With r²SCAN, we obtain for MgCr2S4 [Fd-3m] (at 300 K) a median heat-carrier MFP of 140 nm, a v_median of heat-carrying phonons of 3.4 km s⁻¹ and a median lifetime of the phonons responsible for heat conduction of 35 ps.

With r²SCAN, we obtain for cubic Ca3SbN [No. 221] (temp. 600 K) a median heat-carrier MFP of 5.3 nm, a v_median of heat-carrying phonons of 2.9 km s⁻¹ and a median lifetime of the phonons responsible for heat conduction of 2.8 ps.

With r²SCAN, we obtain for rhombohedral K3B6O10Br [No. 160] (temp. 300 K) a median heat-carrier MFP of 8.4 nm, a v_median of heat-carrying phonons of 2.2 km s⁻¹ and a median lifetime of the phonons responsible for heat conduction of 6.0 ps.

Calculations on tetragonal Sr2CuO2F2 [No. 139] (temp. 600 K) with r²SCAN yield a median heat-carrier MFP of 8.2 nm, a v_median of heat-carrying phonons of 2.9 km s⁻¹ and a median lifetime of the phonons responsible for heat conduction of 2.9 ps.